Simulation summary

1. BaCuAgSn2 (space group I-4m2): r2SCAN electrons per atom (filled shells, Ba 5p) 6.0, band centre from the Fermi level (filled shells, Ba 5p) -13.56 eV, electrons per atom (filled shells, Cu 3d) 9.8, band centre from the Fermi level (filled shells, Cu 3d) -2.78 eV, electrons per atom (filled shells, Ag 4d) 9.8, band centre from the Fermi level (filled shells, Ag 4d) -5.17 eV
2. La2InGa (space group Fm-3m): r2SCAN electrons per atom (filled shells, In 5p) 1.9, band centre from the Fermi level (filled shells, In 5p) -1.44 eV, electrons per atom (filled shells, Ga 4s) 1.3, band centre from the Fermi level (filled shells, Ga 4s) -5.83 eV, electrons per atom (filled shells, Ga 4p) 1.9, band centre from the Fermi level (filled shells, Ga 4p) -1.41 eV
3. Pd5AlGe (space group P4/mmm): r2SCAN electrons per atom (filled shells, Ge 4p) 2.7, band centre from the Fermi level (filled shells, Ge 4p) -3.79 eV
4. AgZnAlF6 (space group P-31c): r2SCAN electrons per atom (filled shells, Ag 4d) 10, band centre from the valence band top (filled shells, Ag 4d) -0.54 eV, electrons per atom (filled shells, Zn 3d) 10, band centre from the valence band top (filled shells, Zn 3d) -4.64 eV, electrons per atom (filled shells, Al 3p) 0.5, band centre from the valence band top (filled shells, Al 3p) -5.70 eV
5. La3IrNSe (space group P21/m): r2SCAN+rVV10 electrons per atom (filled shells, N 2p) 3.8, band centre from the Fermi level (filled shells, N 2p) -2.46 eV, electrons per atom (filled shells, Se 4p) 4.6, band centre from the Fermi level (filled shells, Se 4p) -3.48 eV
6. Tl4GeSe4 (space group C2/c): r2SCAN+rVV10 electrons per atom (filled shells, Se 4p) 4.5, band centre from the valence band top (filled shells, Se 4p) -2.18 eV
7. Ce3Sn5 (space group Cmcm): r2SCAN electrons per atom (filled shells, Sn 5p) 2.6, band centre from the Fermi level (filled shells, Sn 5p) -2.71 eV
8. Sr3YIrO6 (space group R-3c): r2SCAN electrons per atom (filled shells, Y 4d) 1.3, band centre from the valence band top (filled shells, Y 4d) -3.93 eV, electrons per atom (filled shells, Ir 5d) 7.1, band centre from the valence band top (filled shells, Ir 5d) -2.59 eV, electrons per atom (filled shells, O 2p) 5.1, band centre from the valence band top (filled shells, O 2p) -3.54 eV
9. Dy3SbO3 (space group C2/m): r2SCAN electrons per atom (filled shells, Dy 5d) 1.5, band centre from the valence band top (filled shells, Dy 5d) -5.14 eV, electrons per atom (filled shells, Sb 5s) 1.5, band centre from the valence band top (filled shells, Sb 5s) -9.53 eV, electrons per atom (filled shells, Sb 5p) 4.0, band centre from the valence band top (filled shells, Sb 5p) -2.48 eV
10. ScPd6Au5 (space group Immm): r2SCAN electrons per atom (filled shells, Sc 3d) 1.7, band centre from the Fermi level (filled shells, Sc 3d) -2.82 eV, electrons per atom (filled shells, Pd 4d) 9.4, band centre from the Fermi level (filled shells, Pd 4d) -2.31 eV, electrons per atom (filled shells, Au 5d) 9.7, band centre from the Fermi level (filled shells, Au 5d) -4.12 eV
11. Y4Rh (space group Pm): r2SCAN electrons per atom (filled shells, Y 4d) 2.0, band centre from the Fermi level (filled shells, Y 4d) -1.36 eV, electrons per atom (filled shells, Rh 4d) 8.4, band centre from the Fermi level (filled shells, Rh 4d) -2.77 eV
12. Na2CePa2Se6 (space group C2/m): r2SCAN+rVV10 electrons per atom (filled shells, Se 4p) 4.6, band centre from the Fermi level (filled shells, Se 4p) -3.68 eV
13. TiRuGa (space group I4mm): r2SCAN electrons per atom (filled shells, Ga 4p) 2.3, band centre from the Fermi level (filled shells, Ga 4p) -3.63 eV
14. MgAl8 (space group I4/mmm): r2SCAN electrons per atom (filled shells, Al 3p) 2.2, band centre from the Fermi level (filled shells, Al 3p) -4.27 eV
15. ScHfN2 (space group P4/mmm): r2SCAN electrons per atom (filled shells, Sc 3d) 1.5, band centre from the Fermi level (filled shells, Sc 3d) -4.30 eV, electrons per atom (filled shells, Hf 5d) 2.3, band centre from the Fermi level (filled shells, Hf 5d) -4.73 eV, electrons per atom (filled shells, N 2p) 4.2, band centre from the Fermi level (filled shells, N 2p) -5.07 eV
16. MgIn5Te8 (space group C2): r2SCAN+rVV10 electrons per atom (filled shells, In 5s) 1.2, band centre from the Fermi level (filled shells, In 5s) -7.09 eV, electrons per atom (filled shells, In 5p) 1.7, electrons per atom (filled shells, Te 5s) 1.7, band centre from the Fermi level (filled shells, Te 5s) -12.34 eV, electrons per atom (filled shells, Te 5p) 4.4
17. Cu2AuAsS4 (space group I-42m): r2SCAN electrons per atom (filled shells, As 4p) 2.7, electrons per atom (filled shells, S 3p) 4.7, band centre from the Fermi level (filled shells, S 3p) -4.55 eV
18. Li6NI2Br (space group I4/m): r2SCAN electrons per atom (filled shells, N 2p) 5.1, band centre from the valence band top (filled shells, N 2p) -0.18 eV, electrons per atom (filled shells, I 5p) 5.6, band centre from the valence band top (filled shells, I 5p) -2.97 eV, electrons per atom (filled shells, Br 4p) 5.7, band centre from the valence band top (filled shells, Br 4p) -3.72 eV
19. ZrHSeCl (space group R3m): r2SCAN+rVV10 electrons per atom (filled shells, Zr 4d) 2.8, band centre from the valence band top (filled shells, Zr 4d) -3.46 eV, electrons per atom (filled shells, H 1s) 1.1, band centre from the valence band top (filled shells, H 1s) -4.90 eV, electrons per atom (filled shells, Se 4p) 4.4, band centre from the valence band top (filled shells, Se 4p) -1.84 eV
20. AuSi (space group C2/m): r2SCAN electrons per atom (filled shells, Au 5d) 9.6, band centre from the Fermi level (filled shells, Au 5d) -5.48 eV, electrons per atom (filled shells, Si 3p) 2.9, band centre from the Fermi level (filled shells, Si 3p) -4.61 eV
21. Nb6MoNi (space group I4/mmm): r2SCAN electrons per atom (filled shells, Nb 4d) 4.2, band centre from the Fermi level (filled shells, Nb 4d) -2.07 eV, electrons per atom (filled shells, Mo 4d) 5.4, band centre from the Fermi level (filled shells, Mo 4d) -2.17 eV, electrons per atom (filled shells, Ni 3d) 8.7, band centre from the Fermi level (filled shells, Ni 3d) -2.25 eV
22. Ag2Bi2S3Cl2 (space group P-1): r2SCAN electrons per atom (filled shells, Ag 4d) 9.8, band centre from the valence band top (filled shells, Ag 4d) -3.01 eV, electrons per atom (filled shells, Bi 6s) 1.9, band centre from the valence band top (filled shells, Bi 6s) -10.19 eV, electrons per atom (filled shells, Bi 6p) 2.1, electrons per atom (filled shells, S 3p) 4.7
23. Sc6AuAs2Se3 (space group C2/m): r2SCAN electrons per atom (filled shells, As 4p) 4.1, band centre from the Fermi level (filled shells, As 4p) -3.31 eV, electrons per atom (filled shells, Se 4p) 4.8, band centre from the Fermi level (filled shells, Se 4p) -4.74 eV
24. silver tungstate (space group Pnnm): r2SCAN electrons per atom (filled shells, Ag 4d) 9.8, band centre from the valence band top (filled shells, Ag 4d) -2.06 eV, electrons per atom (filled shells, W 5d) 3.1, band centre from the valence band top (filled shells, W 5d) -4.97 eV, electrons per atom (filled shells, O 2p) 4.9, band centre from the valence band top (filled shells, O 2p) -3.48 eV
25. BiIn2RuO8 (space group Cmmm): r2SCAN electrons per atom (filled shells, In 5p) 0.7, band centre from the valence band top (filled shells, In 5p) -4.00 eV, electrons per atom (filled shells, Ru 4d) 5.6, band centre from the valence band top (filled shells, Ru 4d) -3.94 eV, electrons per atom (filled shells, O 2p) 4.9, band centre from the valence band top (filled shells, O 2p) -3.09 eV
26. Na4MnNp3Se8 (space group R-3m): r2SCAN+rVV10 electrons per atom (filled shells, Mn 3d) 5.3, band centre from the Fermi level (filled shells, Mn 3d) -3.28 eV, electrons per atom (filled shells, Np 6d) 2.1, electrons per atom (filled shells, Np 5f) 4.1, band centre from the Fermi level (filled shells, Np 5f) -0.86 eV, electrons per atom (filled shells, Se 4p) 4.8
27. ZnTi5N6 (space group C2/m): r2SCAN electrons per atom (filled shells, Zn 3d) 10, band centre from the Fermi level (filled shells, Zn 3d) -7.71 eV, electrons per atom (filled shells, Ti 3d) 2.4, band centre from the Fermi level (filled shells, Ti 3d) -4.04 eV, electrons per atom (filled shells, N 2p) 4.3, band centre from the Fermi level (filled shells, N 2p) -5.10 eV
28. Zr4IrPt (space group P4/mcc): r2SCAN electrons per atom (filled shells, Zr 4d) 3.0, band centre from the Fermi level (filled shells, Zr 4d) -1.77 eV, electrons per atom (filled shells, Ir 5d) 7.9, band centre from the Fermi level (filled shells, Ir 5d) -3.38 eV, electrons per atom (filled shells, Pt 5d) 8.9, band centre from the Fermi level (filled shells, Pt 5d) -4.17 eV
29. Pd2RhSn (space group P4/mmm): r2SCAN electrons per atom (filled shells, Sn 5p) 2.4, band centre from the Fermi level (filled shells, Sn 5p) -4.17 eV
30. IrPtGe2 (space group Pmc21): r2SCAN electrons per atom (filled shells, Ir 5d) 8.1, band centre from the Fermi level (filled shells, Ir 5d) -3.28 eV, electrons per atom (filled shells, Pt 5d) 8.9, band centre from the Fermi level (filled shells, Pt 5d) -4.11 eV, electrons per atom (filled shells, Ge 4s) 1.4, band centre from the Fermi level (filled shells, Ge 4s) -9.46 eV
31. SrIrGa5 (space group P4/mmm): r2SCAN electrons per atom (filled shells, Ir 5d) 8.1, band centre from the Fermi level (filled shells, Ir 5d) -3.10 eV, electrons per atom (filled shells, Ga 4s) 1.2, band centre from the Fermi level (filled shells, Ga 4s) -6.04 eV, electrons per atom (filled shells, Ga 4p) 2.0, band centre from the Fermi level (filled shells, Ga 4p) -3.10 eV
32. PdCu5Al6 (space group Cmmm): r2SCAN electrons per atom (filled shells, Pd 4d) 9.4, band centre from the Fermi level (filled shells, Pd 4d) -5.03 eV, electrons per atom (filled shells, Cu 3d) 9.7, band centre from the Fermi level (filled shells, Cu 3d) -4.60 eV, electrons per atom (filled shells, Al 3p) 2.5, band centre from the Fermi level (filled shells, Al 3p) -4.91 eV